ordered Sn₀.₂₅Si₀.₂₅Ge₀.₅ [Pmm2] by GFN1-xTB (tight binding) → conventional cell volume 102.2 Å³, number of atoms in the cell 4
BaPbF₄ [R-3m] by r²SCAN → conventional cell volume (hexagonal axes) 331.2 Å³, number of atoms in the cell 18
Ti2CN [R-3m] by AM05 → unit cell volume (hexagonal axes) 115.1 Å³, number of atoms in the cell 12
ZrNiP₂ [P4/nmm] by r²SCAN → conventional cell volume (Z = 2) 115.7 Å³
Mo₂P₃ [Amm2] by PET-MAD-S 1.6 (machine-learned potential) → unit cell volume 154.2 Å³, number of formula units Z 2
aluminium arsenite [R-3] by rev-vdW-DF2 → cell volume V (hexagonal axes) 381.3 Å³, number of atoms in the cell 30
Be₄H₇Cl [Pmn2₁] by r²SCAN → cell volume V (24 atoms) 233.5 Å³
Lu2Ni2Al [Immm] by r2SCAN+rVV10 → cell volume V (10 atoms) 172.8 Å³, volume per atom 17.28 Å³
ordered Sn₀.₅Ge₀.₅ [P3m1] by GGA-PBEsol → unit cell volume (6 atoms) 172.9 Å³
Ta₅V₄Mo [Cm] by MACE-MPA-0 (machine-learned potential) → conventional cell volume 320.6 Å³, number of formula units Z 2
MgZnPb₆S₆Se₂ [Imm2] by r²SCAN → cell volume 805.4 Å³, number of formula units Z 2, volume per atom 25.17 Å³
La3Ga2AlH18 [P-3] by r²SCAN → unit cell volume 232.1 Å³, number of formula units Z 1, volume per atom 9.670 Å³
Ca₂GeI₆ [R-3m] by rVV10 → conventional cell volume (hexagonal axes, 27 atoms) 1050 Å³
LuBiO₄ [C2/c] by HSE → unit-cell volume 304.9 Å³, number of formula units Z 4
CeRu₄Sn₆ [I-42m] by N12 → unit cell volume 454.9 Å³, number of formula units Z 2
CsDyMnSe₃ [Cmcm] by GGA-PBE → volume of the conventional unit cell 758.4 Å³, number of formula units Z 4, volume per atom 31.60 Å³